Calculated properties

* Fr3Fe2Cl9 in P63/mmc, no. 194, calculated at 300 K: r2SCAN+U+rVV10 wavenumber below which vibrational modes carry 50% of the heat current 18 cm⁻¹, wavenumber below which vibrational modes carry 90% of the heat current 47 cm⁻¹
* VClF in C2/m, no. 12: r2SCAN+U+rVV10 m*h,b 6.2 m₀, effective mass of holes at 2° to the a-axis 15 m₀
* NaGaTa(PO4)3 in R3c, no. 161: r2SCAN 3p-projected electron count per P site in the occupied bands 1.0, centroid of the occupied P 3p PDOS (E_VBM = 0) -5.33 eV, 2p-projected electron count per O site in the occupied bands 5.0, centroid of the occupied O 2p PDOS (E_VBM = 0) -3.08 eV
* In3Ga5Se6S2 in P3m1, no. 156, neutral sulfur on the selenium site (S_Se) (site 1 of 6), pure-element reservoirs, 48-atom supercell: r2SCAN+D3(BJ) E_f -0.32 eV